Calculated properties

According to r²SCAN+U+rVV10, CuClF [Pmmn] has a volume of the conventional unit cell of 104.0 Å³ and a number of atoms in the cell of 6.

According to GFN1-xTB (tight binding), AlGa$_3$In$_2$N$_6$ [Cm] has a cell volume of 339.6 Å³, a number of formula units Z of 2 and a volume per atom of 14.15 Å³.

At the r²SCAN+SOC level, Sn$_8$CSi [I$\bar{4}$] shows a conventional cell volume of 576.5 Å³ and a number of atoms in the cell of 20.

According to DFT (PBEsol), PdNiGe [P4/nmm] has a unit-cell volume (Z = 2) of 79.66 Å³.

According to r2SCAN meta-GGA, ordered Ga$_{0.5}$Al$_{0.5}$O [Pna2$_1$] has a unit cell volume of 227.7 Å³ and a number of atoms in the cell of 16.

According to r²SCAN+rVV10, AgSmSe$_2$ [R$\bar{3}$m] has a unit cell volume (hexagonal axes) of 294.4 Å³ and a number of atoms in the cell of 12.

According to DFT (PBEsol), CuPdNi$_2$Mn$_2$ [P4/mmm] has a volume of the unit cell of 73.46 Å³, a number of formula units Z of 1 and a volume per atom of 12.24 Å³.

According to BEEF-vdW, PtCu2Al3 [P-3m1] has a cell volume V of 83.63 Å³, a number of formula units Z of 1 and a volume per atom of 13.94 Å³.

At the r2SCAN meta-GGA level, CaK$_2$P$_4$O$_{12}$ [I$\bar{4}$] shows a volume of the conventional unit cell of 533.1 Å³ and a number of atoms in the cell of 38.

According to DFT (PBE), Ga$_3$Mn$_5$B [P6$_3$/mcm] has a conventional cell volume (18 atoms) of 223.6 Å³.

According to MACE-MPA-0 (machine-learned potential), Pt$_3$PdGe$_2$ [Pmc2$_1$] (remark: doubtful: it relaxed to a cell whose proportions differ from the given one's by over 8%) has a unit-cell volume of 189.4 Å³ and a number of atoms in the cell of 12.

At the DFT (PBEsol) level, ScBN2 [Amm2] shows a unit-cell volume (32 atoms) of 309.0 Å³.

At the DFT (PBE) level, orpiment (As$_2$S$_3$) (remark: it relaxed far from the starting structure) shows a unit-cell volume of 586.4 Å³ and a number of formula units Z of 4.

According to r2SCAN meta-GGA, antifluorite Mg2Sn [Fm-3m] has a volume of the conventional unit cell (12 atoms) of 308.6 Å³.

According to DFT (PBEsol), Ag$_4$LiF$_5$ [I4/m] has a conventional cell volume (20 atoms) of 247.8 Å³ and a volume per atom of 12.39 Å³.

According to r2SCAN meta-GGA, 1T-TiLiS$_2$ has a volume of the unit cell (4 atoms) of 64.56 Å³.